DFT results

When Y4ZrSi in Cm is calculated with r2SCAN, the net magnetic moment is 0.41 μB/formula unit. When C15 ZrFe2 in Fd-3m is calculated with LAK, the net magnetic moment is 3.9 μB/formula unit.